TaTiMn4B2 [#12], 2:2 superlattice | DFT-PBEsol | energy of formation: -0.54 eV/atom
SrLaO4 [#8] | DFT-HSE06 | energy of formation: -2.23 eV/atom
Mn2Pt5In [#55] | DFT-r2SCAN | energy of formation: -0.60 eV/atom
BaPtGa6 [#123] | DFT-r2SCAN | energy of formation: -0.57 eV/atom
La2GaAl3 [#25] | DFT-r2SCAN | energy of formation: -0.60 eV/atom
MgGa2Te4 [#166] | HSE06+D3(BJ) | energy of formation: -0.54 eV/atom
InAl5P3Sb3 [P3m1] | DFT-PBEsol | energy of formation: -0.22 eV/atom
Zr3NiO [Cmcm] | DFT-r2SCAN | energy of formation: -1.40 eV/atom
Cu3AgCd2Ge2S4Se4 [#5] | DFT-r2SCAN | energy of formation: -0.44 eV/atom
Mg3Sc2Os [P4/mmm] | MACE-MPA-0 (machine-learned potential) | energy of formation: -0.23 eV/atom
SrNiCu2 [#166] | DFT-r2SCAN | energy of formation: -0.03 eV/atom
LaYNi4In2 [#187] | DFT-r2SCAN | energy of formation: -0.38 eV/atom
La3BiSn4O14 [#166] | DFT-r2SCAN | energy of formation: -2.52 eV/atom
BaSnN2 [#122] | DFT-HSE06 (remark: doubtful) | energy of formation: -0.27 eV/atom
PbPo [#216] | DFT-r2SCAN | energy of formation: -0.14 eV/atom
Ti7VN8 [Fm-3m] | DFT-r2SCAN | energy of formation: -1.86 eV/atom
FeHf2ZrN5 [#194] | DFT-r2SCAN | energy of formation: -1.27 eV/atom
SrMg3 [#225] | DFT-r2SCAN | energy of formation: -0.01 eV/atom
In2Al2PSb3 [#160] | PET-OMAD-S (machine-learned potential) | energy of formation: -0.11 eV/atom
Ta4SnC2S [#187] | DFT (LDA) (remark: doubtful: it includes the strain energy of another functional's geometry) | energy of formation: -0.67 eV/atom
SrPd2Cu3 [#191] | DFT-r2SCAN | energy of formation: -0.30 eV/atom
Sr3Ag2Bi4 [#12] | r2SCAN+rVV10 | energy of formation: -0.65 eV/atom
Zn2Ge2AsP3 [#5] | DFT-r2SCAN | energy of formation: -0.27 eV/atom
CsScSiS4 [P21/m] | r2SCAN+rVV10 | energy of formation: -1.55 eV/atom